Calculated properties

When Ga3Co2 (space group P4/mmm, #123) (double counting: fixed, bands: pbesol, kelvin: 600) is calculated with PBEsol+DMFT at 600 K with a fixed double counting, the magnetic ions' share of the states at the poorer edge of the gap by DMFT, taken as 0 if there is no gap or a wide band sets it is 0.00 % and the electronic heat capacity coefficient by DMFT is 19.0 mJ/(mol K²).